Calculated properties

Task: estimate the r²SCAN result for Pd4GaAl3 in R3.
Answer: magnetic moment 0.00 μB/formula unit

Task: estimate the r²SCAN+rVV10 result for TlTe2 in P-3m1.
Answer: magnetic moment 0.00 μB/formula unit

Task: estimate the r²SCAN+rVV10 result for HgAuSBr in Pnma.
Answer: magnetic moment 0.00 μB/formula unit

Task: estimate the r²SCAN+U result for Y2W2O7 in C2/m (remark: the magnetic order is undecided).
Answer: magnetic moment 0.00 μB/formula unit

Q: What does r²SCAN give for YCCl in C2/m?
A: The magnetic moment is 0.00 μB/formula unit.

Q: What does r²SCAN give for LiBa2ReH6 in Fm-3m?
A: The magnetic moment is 0.00 μB/formula unit.

Q: What does r²SCAN give for Ga2WN4 in P3m1?
A: The magnetic moment is 0.00 μB/formula unit.

Task: estimate the r²SCAN result for Zr3Ga5 in Cmcm.
Answer: magnetic moment 0.00 μB/formula unit

Task: estimate the HSE result for Ca2TiGeO6 in R-3.
Answer: magnetic moment 0.00 μB/formula unit

Task: estimate the r²SCAN result for rubidium germanium chloride in Pna21.
Answer: magnetic moment 0.00 μB/formula unit

Task: estimate the r²SCAN+rVV10 result for K3La5As6 in R3.
Answer: magnetic moment 0.00 μB/formula unit

Task: estimate the GGA-PBEsol result for Sc4O4N in R-3m.
Answer: magnetic moment 0.00 μB/formula unit

Q: What does r²SCAN give for CsSc18As12Te9 in P-62m?
A: The magnetic moment is 0.00 μB/formula unit.

Q: What does r²SCAN+U give for MnScF7 in Imma?
A: The magnetic moment is 0.00 μB/formula unit.

Task: estimate the r²SCAN result for Mn3Fe2Ge3 in P63/mcm.
Answer: magnetic moment 14.59 μB/formula unit

Q: What does r²SCAN give for Re6ZnAl2 in I4/mmm?
A: The magnetic moment is 0.00 μB/formula unit.

Q: What does r²SCAN+rVV10 give for LiPb2Br5 in I4/mcm?
A: The magnetic moment is 0.00 μB/formula unit.

Q: What does rSCAN give for ZrTaCoSi2 in I-4m2 (remark: another spin order may be lower)?
A: The magnetic moment is 2.04 μB/formula unit.

Task: estimate the HSE result for MnTi3O8 in P-4m2 (remark: the magnetic order is undecided).
Answer: magnetic moment 3.0 μB/formula unit

Task: estimate the r²SCAN result for CoPd2 in I41/amd.
Answer: magnetic moment 2.81 μB/formula unit

Task: estimate the r²SCAN+rVV10 result for Rb3PdC2F in Amm2.
Answer: magnetic moment 0.00 μB/formula unit

Q: What does r²SCAN give for TlFeO2 in R32?
A: The magnetic moment is 0.00 μB/formula unit.

Q: What does r²SCAN give for TiMn2C in P4/nmm?
A: The magnetic moment is 0.1 μB/formula unit.

Q: What does r²SCAN give for HfTa4Mo5 in R-3m?
A: The magnetic moment is 0.00 μB/formula unit.

Task: estimate the GGA-PBE result for Mn7OsRu8Sn8 in I4/mmm (remark: another spin order may be lower).
Answer: magnetic moment 2.06 μB/formula unit

Q: What does r²SCAN+rVV10 give for K2PdAs2 in Cmcm?
A: The magnetic moment is 0.00 μB/formula unit.

Task: estimate the r²SCANh result for BiRhHf16Ti6O48 in Cmmm.
Answer: magnetic moment 0.00 μB/formula unit

Task: estimate the r²SCAN result for Ca2Pd5Au2Bi in P4/mbm.
Answer: magnetic moment 0.00 μB/formula unit

Task: estimate the r²SCAN+U result for KNiCoF6 in Pmmm.
Answer: magnetic moment 0.00 μB/formula unit

Task: estimate the r²SCAN result for VRu5Ga4 in P4/mmm.
Answer: magnetic moment 0.00 μB/formula unit

Q: What does LDA give for fct CoPt?
A: The magnetic moment is 2.07 μB/formula unit.

Q: What does r²SCAN give for UScC2 in R-3m?
A: The magnetic moment is 0.00 μB/formula unit.